DFT results

CaHgSi [F-43m] / r2SCAN+rVV10 / enthalpy of formation -0.3 eV per atom
Sc2Te [Pnma] / r2SCAN meta-GGA / enthalpy of formation -0.9 eV per atom
VTaCN [Imm2] / MACE-MPA-0 (machine-learned potential) / enthalpy of formation -0.6 eV per atom
Hf2Ru [P-3m1] / HSE06 hybrid DFT / enthalpy of formation -0.4 eV per atom
MgZn4Al2 [I4/mmm] / r2SCAN meta-GGA / enthalpy of formation 0.0 eV per atom
ZrNiPdAl [P-3m1] / r2SCAN meta-GGA / enthalpy of formation -0.7 eV per atom
V2Ho5O12 [P-1] / r2SCAN+U / enthalpy of formation -3.6 eV per atom
LaY2Lu3N6 [C2/m] / r2SCAN meta-GGA / enthalpy of formation -1.9 eV per atom
AlCuCa [P-62m] / DFT (PBEsol) / enthalpy of formation -0.2 eV per atom
Nb4N4S3O [P1] / HSE06 hybrid DFT / enthalpy of formation -1.0 eV per atom
Ni4GeSi [P4/mmm] / MS-PBEl / enthalpy of formation -0.3 eV per atom
InKSe2 [C2/c] / HSEsol / enthalpy of formation -1.0 eV per atom
LuNbxTa1−xO4 (x = 0.9) [C2/c], chemically disordered alloy / r2SCAN meta-GGA / enthalpy of formation -3.4 eV per atom
K2GaI5 [I4mm] / r2SCAN+rVV10 / enthalpy of formation -1.0 eV per atom
AlIrRuTa [Pmmm] / SevenNet-l3i5 (machine-learned potential) / enthalpy of formation -0.7 eV per atom
InZn3Ni4 [R-3m] / r2SCAN meta-GGA / enthalpy of formation -0.2 eV per atom
BiInWSe5 [Pca21] / r2SCAN+rVV10 / enthalpy of formation -0.3 eV per atom
Mn8Ge2B3 [Pmmn] / r2SCAN meta-GGA / enthalpy of formation -0.3 eV per atom
Sm2NdK3S6 [C2/m] / r2SCAN+rVV10 / enthalpy of formation -2.2 eV per atom
calcium squarate [I41/amd] / r2SCAN meta-GGA / enthalpy of formation -1.2 eV per atom
MgSc3N [Pm] / r2SCAN meta-GGA / enthalpy of formation -0.8 eV per atom
Ac4TiO4Se4 [C2/m] / r2SCAN meta-GGA / enthalpy of formation -3.0 eV per atom
Ti3SnO [Cmcm] / r2SCAN meta-GGA / enthalpy of formation -1.3 eV per atom
Ga2ScGe [P4/mmm] / r2SCAN meta-GGA / enthalpy of formation -0.4 eV per atom